Computed values

crystal & symmetry & functional & result \\
\hline
ReO$_{2}$ & Pbcn, No. 60 & r²SCAN shifted to the HSE06 gap & long-wavelength refractive index 4.08; high-frequency relative permittivity 16.7; index of refraction n for 589 nm light 2.61; long-wavelength refractive-index anisotropy 0.780; refractive-index anisotropy at 589 nm 1.087; photon energy hν at the 1 per micron onset of direct absorption 1.50 eV \\
CaCuPuS$_{3}$ & Cmcm, No. 63 & r²SCAN shifted to the HSE06 gap & long-wavelength refractive index 2.60; high-frequency relative permittivity 6.75; index of refraction n for 589 nm light 2.90; long-wavelength refractive-index anisotropy 0.233; refractive-index anisotropy at 589 nm 0.672; photon energy hν at the 1 per micron onset of direct absorption 1.81 eV \\
RuLi2NaF6 & R3 & r²SCAN shifted to the HSE06 gap & long-wavelength refractive index 1.51; high-frequency relative permittivity 2.28; index of refraction n for 589 nm light 1.52; long-wavelength refractive-index anisotropy 0.013; refractive-index anisotropy at 589 nm 0.013; constringence 47 \\
GdNpO4 & P4/mmm & r²SCAN shifted to the HSE06 gap & long-wavelength refractive index 2.47; high-frequency relative permittivity 6.09; index of refraction n for 589 nm light 2.75; long-wavelength refractive-index anisotropy 0.332; refractive-index anisotropy at 589 nm 0.606; photon energy hν at the 1 per micron onset of direct absorption 2.61 eV \\
BiCdO$_{2}$F & P2$_{1}$/m, No. 11 & r²SCAN+rVV10 shifted to the HSE06 gap & long-wavelength refractive index 2.04; high-frequency relative permittivity 4.14; index of refraction n for 589 nm light 2.10; long-wavelength refractive-index anisotropy 0.092; refractive-index anisotropy at 589 nm 0.106; constringence 23 \\
Cd$_{2}$O(OH)$_{2}$ & P$\bar{3}$m1, No. 164 & r²SCAN+rVV10 shifted to the HSE06 gap & long-wavelength refractive index 1.92; high-frequency relative permittivity 3.70; index of refraction n for 589 nm light 2.01; long-wavelength refractive-index anisotropy 0.114; refractive-index anisotropy at 589 nm 0.188; photon energy hν at the 1 per micron onset of direct absorption 2.39 eV \\
Li$_{3}$AgPu$_{2}$Se$_{6}$ & C2/m, No. 12 & r²SCAN shifted to the HSE06 gap & long-wavelength refractive index 3.28; high-frequency relative permittivity 10.8; index of refraction n for 589 nm light 2.48; long-wavelength refractive-index anisotropy 0.718; refractive-index anisotropy at 589 nm 0.569; photon energy hν at the 1 per micron onset of direct absorption 0.99 eV \\
Bi$_{5}$Nb$_{3}$O$_{15}$ & Pnc2, No. 30 & r²SCAN+rVV10 shifted to the HSE06 gap & long-wavelength refractive index 2.31; high-frequency relative permittivity 5.36; index of refraction n for 589 nm light 2.39; long-wavelength refractive-index anisotropy 0.051; refractive-index anisotropy at 589 nm 0.062; photon energy hν at the 1 per micron onset of direct absorption 3.98 eV \\
CdAt & P-3m1 & r²SCAN shifted to the HSE06 gap + SOC & long-wavelength refractive index 2.68; high-frequency relative permittivity 7.18; index of refraction n for 589 nm light 2.99; long-wavelength refractive-index anisotropy 0.252; refractive-index anisotropy at 589 nm 0.304; photon energy hν at the 1 per micron onset of direct absorption 1.21 eV \\
Li3InF6 & P21/c & r²SCAN shifted to the HSE06 gap & long-wavelength refractive index 1.44; high-frequency relative permittivity 2.07; index of refraction n for 589 nm light 1.45; long-wavelength refractive-index anisotropy 0.007; refractive-index anisotropy at 589 nm 0.007; constringence 91 \\
Ca$_{6}$SeS$_{5}$ & C2/m, No. 12 & r²SCAN shifted to the HSE06 gap & long-wavelength refractive index 2.15; high-frequency relative permittivity 4.60; index of refraction n for 589 nm light 2.23; long-wavelength refractive-index anisotropy 0.000; refractive-index anisotropy at 589 nm 0.000; constringence 19 \\
NaAgOsBr6 & P-31c & r²SCAN+rVV10 shifted to the HSE06 gap & long-wavelength refractive index 2.57; high-frequency relative permittivity 6.61; index of refraction n for 589 nm light 2.52; long-wavelength refractive-index anisotropy 0.220; refractive-index anisotropy at 589 nm 0.816; photon energy hν at the 1 per micron onset of direct absorption 1.32 eV \\
Fr2PtH2 & I4/mmm & r²SCAN+rVV10 shifted to the HSE06 gap & long-wavelength refractive index 2.32; high-frequency relative permittivity 5.36; index of refraction n for 589 nm light 2.93; long-wavelength refractive-index anisotropy 0.201; refractive-index anisotropy at 589 nm 0.869; photon energy hν at the 1 per micron onset of direct absorption 2.07 eV \\
C$_{8}$H$_{2}$Ni$_{2}$O$_{6}$ & R3m, No. 160 & r²SCAN+rVV10 shifted to the HSE06 gap & long-wavelength refractive index 1.46; high-frequency relative permittivity 2.12; index of refraction n for 589 nm light 1.49; long-wavelength refractive-index anisotropy 0.026; refractive-index anisotropy at 589 nm 0.024; constringence 18 \\
Ca$_{2}$Mg$_{2}$GeSi & P4mm, No. 99 & r²SCAN shifted to the HSE06 gap & long-wavelength refractive index 3.91; high-frequency relative permittivity 15.3; index of refraction n for 589 nm light 5.43; long-wavelength refractive-index anisotropy 0.146; refractive-index anisotropy at 589 nm 0.308; photon energy hν at the 1 per micron onset of direct absorption 0.61 eV \\
RbNa$_{2}$SnF$_{8}$ & P2/m, No. 10 & r²SCAN shifted to the HSE06 gap & long-wavelength refractive index 1.39; high-frequency relative permittivity 1.94; index of refraction n for 589 nm light 1.40; long-wavelength refractive-index anisotropy 0.117; refractive-index anisotropy at 589 nm 0.136; constringence 43 \\
K$_{3}$AgMo$_{2}$O$_{8}$ & P$\bar{3}$m1, No. 164 & r²SCAN shifted to the HSE06 gap & long-wavelength refractive index 1.85; high-frequency relative permittivity 3.43; index of refraction n for 589 nm light 1.89; long-wavelength refractive-index anisotropy 0.026; refractive-index anisotropy at 589 nm 0.024; constringence 30 \\
MoP$_{2}$O$_{7}$ & Pa$\bar{3}$, No. 205 & r²SCAN+U shifted to the HSE06 gap & long-wavelength refractive index 1.79; high-frequency relative permittivity 3.21; index of refraction n for 589 nm light 1.81; photon energy hν at the 1 per micron onset of direct absorption 1.73 eV; computed absorption edge offset above E$_{g}$ 0.02 eV; photon energy hν at the 10 per micron onset of direct absorption 3.53 eV \\
KLi$_{2}$PS$_{4}$ & I$\bar{4}$2m, No. 121 & r²SCAN shifted to the HSE06 gap & long-wavelength refractive index 2.02; high-frequency relative permittivity 4.07; index of refraction n for 589 nm light 2.08; long-wavelength refractive-index anisotropy 0.023; refractive-index anisotropy at 589 nm 0.025; constringence 24 \\
TbHoSi$_{2}$O$_{7}$ & C2, No. 5 & r²SCAN shifted to the HSE06 gap & long-wavelength refractive index 1.71; high-frequency relative permittivity 2.94; index of refraction n for 589 nm light 1.73; long-wavelength refractive-index anisotropy 0.054; refractive-index anisotropy at 589 nm 0.057; constringence 65 \\